formula, space group, functional, DOS near E_F (about ±0.2 eV) [states/eV per atom]
Mn-Co compound Mn₃Co, "P6₃/mmc, no. 194", PBEsol, 1.136